First-principles data

Formula & Symmetry & Theory & Remark & Result \\
\hline
YNbPd & I4mm & PET-OMat-S (machine-learned potential) & - & unit cell volume 125.3 Å³; number of atoms in the cell 6 \\
Pt$_6$TaGe & P4/mmm & r2SCAN & - & unit cell volume (Z = 1) 124.0 Å³; volume per atom 15.50 Å³ \\
In$_5$AlSb$_6$ & P31m & PET-OMAD-S+D3(BJ) (machine-learned potential) & - & unit cell volume 388.3 Å³; number of atoms in the cell 12; volume per atom 32.36 Å³ \\
Au$_4$Pd$_6$LaSr & Immm & HISS & - & conventional cell volume 473.0 Å³; number of atoms in the cell 24 \\
Pb$_2$SiO$_4$ & I4/mmm & PBEsol & - & unit cell volume (14 atoms) 178.4 Å³ \\
Al$_3$AsSb$_2$ & P3m1 & MACE-MPA-0 (machine-learned potential) & - & volume of the unit cell 165.4 Å³; number of formula units Z 1 \\
antifluorite Mg2Ge & Fm-3m & PBE+D3 & - & cell volume (Z = 4) 254.8 Å³ \\
AlCuMo$_3$Nb$_3$ & Pmm2 & PBEsol & - & unit-cell volume 124.6 Å³; number of atoms in the cell 8 \\
NaBr$_2$F & P4/mmm & PBEsol & - & conventional cell volume 93.47 Å³; number of formula units Z 1 \\
Cu$_7$Ag$_3$ & P4mm & MEAM (force field) & - & unit-cell volume 133.0 Å³; number of atoms in the cell 10 \\
kesterite SnAg$_2$CdS$_4$ & - & r2SCAN & - & unit cell volume 394.0 Å³; number of formula units Z 2 \\
SrPdPt2O6 & Cmmm & r²SCAN+rVV10 & - & conventional cell volume 243.9 Å³; number of formula units Z 2 \\
GaMo$_2$C & R3m & PBEsol & - & unit cell volume (hexagonal axes, 12 atoms) 155.1 Å³ \\
CdAu$_2$GeSeSTe$_2$ & Cm & MACE-MPA-0 (machine-learned potential) & - & volume of the unit cell (Z = 2) 460.4 Å³; volume per atom 28.78 Å³ \\
AlIn$_4$AsSb$_4$ & R3m & PBEsol & - & cell volume V (hexagonal axes) 965.5 Å³; number of formula units Z 3 \\
AlYIn$_2$N$_4$ & Pm & PET-OMat-S (machine-learned potential) & - & cell volume V 121.2 Å³; number of atoms in the cell 8 \\
MoAu5 & Cmmm & PET-OMat-S (machine-learned potential) & not the ground state & volume of the unit cell (12 atoms) 212.4 Å³ \\
Pb2SnZnS4 & Pm & MS2 & - & volume of the conventional unit cell 219.2 Å³; number of formula units Z 1; volume per atom 27.40 Å³ \\
ScVO3 & Pnma & r2SCAN & - & volume of the unit cell (20 atoms) 205.0 Å³ \\
γ-InSe & R3m & rev-vdW-DF2 & - & volume of the unit cell (hexagonal axes, Z = 6) 358.5 Å³ \\
WPO$_5$ & Pnma & PET-MAD-S 1.6 (machine-learned potential) & - & unit cell volume (28 atoms) 394.8 Å³ \\
BaTiO3 & C2/m & rigid-ion Morse (force field) & - & unit cell volume (20 atoms) 340.3 Å³ \\
CuNbTi & P4/nmm & vdW-DF2 & - & cell volume (6 atoms) 100.1 Å³ \\
InTlS$_2$ & I4/mcm & r²SCAN+rVV10 & - & volume of the conventional unit cell (16 atoms) 402.6 Å³ \\
Ag3AuSn & Cm & PET-OMat-S (machine-learned potential) & - & unit-cell volume 191.2 Å³; number of atoms in the cell 10; volume per atom 19.12 Å³ \\
MgO & R3m & r2SCAN & - & cell volume V (hexagonal axes, 24 atoms) 284.7 Å³; volume per atom 11.86 Å³ \\
ZnAu$_2$LaSb & P4/nmm & MACE-MPA-0 (machine-learned potential) & - & volume of the unit cell 231.7 Å³; number of atoms in the cell 10; volume per atom 23.17 Å³ \\
InLiH2F2 & R3m & PET-OMAD-S (machine-learned potential) & - & unit-cell volume (hexagonal axes) 199.3 Å³; number of atoms in the cell 18 \\
MoTa$_2$C$_3$ & P$\bar{3}$m1 & PET-OMat-S (machine-learned potential) & - & unit cell volume (6 atoms) 65.78 Å³ \\
CoIr2Ge4 & C2/m & SevenNet-l3i5 (machine-learned potential) & - & volume of the conventional unit cell (14 atoms) 221.0 Å³ \\
ZnAuLa & Pnma & PBE & - & unit cell volume (Z = 4) 278.4 Å³ \\
ZrCa$_6$S$_8$ & Fm$\bar{3}$m & optB88-vdW & - & volume of the unit cell (Z = 4) 1433 Å³ \\